First-principles data

TlSe-type In0.5Ga0.5Se / r2SCAN+rVV10 / permittivity at 633 nm (ε1) 14 / permittivity at 633 nm (ε2) 6.2
LaIr2Al10 (Cmcm, orthorhombic) / r2SCAN meta-GGA / permittivity at 633 nm (ε1) 5.1 / permittivity at 633 nm (ε2) 33
CaIrGaAl (Cmc21) / r2SCAN meta-GGA / permittivity at 633 nm (ε1) -9.9 / permittivity at 633 nm (ε2) 12
TiNbPd4 (Pmmm) / r2SCAN meta-GGA / permittivity at 633 nm (ε1) 5.8 / permittivity at 633 nm (ε2) 22
EuAgTiO4 (Pbcm, orthorhombic) / r2SCAN meta-GGA / permittivity at 633 nm (ε1) 5.7 / permittivity at 633 nm (ε2) 0.87
BaCu6Si2 (P4/mmm, tetragonal) / r2SCAN meta-GGA / permittivity at 633 nm (ε1) -8.5 / permittivity at 633 nm (ε2) 13
BaMgIrAl2 (P4/mmm, tetragonal) / r2SCAN meta-GGA / permittivity at 633 nm (ε1) 14 / permittivity at 633 nm (ε2) 12
stage-1 CsC8 / r2SCAN meta-GGA / permittivity at 633 nm (ε1) -1.3 / permittivity at 633 nm (ε2) 0.77
CoNi2Zn (Cmmm, orthorhombic) / r2SCAN meta-GGA / permittivity at 633 nm (ε1) -9.7 / permittivity at 633 nm (ε2) 21
LuPdSn (P-62m, hexagonal) / r2SCAN meta-GGA / permittivity at 633 nm (ε1) -2.6 / permittivity at 633 nm (ε2) 20
Ca4Pt (I4_1/amd, tetragonal) / r2SCAN meta-GGA / permittivity at 633 nm (ε1) -9.0 / permittivity at 633 nm (ε2) 5.5
La2NiAuN (P4/mmm, tetragonal) / r2SCAN meta-GGA / permittivity at 633 nm (ε1) -2.7 / permittivity at 633 nm (ε2) 16